DFT-r2SCAN gives La2MgSnO6 (P21/c) (at 300 K) a 100 × F$_{cubic}$/F$_{harmonic}$ at classical thermal displacements of 15, a percent 4-phonon contribution to τ⁻¹ of heat-carrying phonons of 5 and a 100 × κ$_C$/(κ$_P$ + κ$_C$) of 8.